DFT results

1. LaIrH6 (R-3m): r²SCAN unit cell volume (hexagonal axes, Z = 3) 225.4 Å³
2. HfRh₃Ge₂ (P6₃/mmc, #194): r²SCAN volume of the unit cell (Z = 2) 181.7 Å³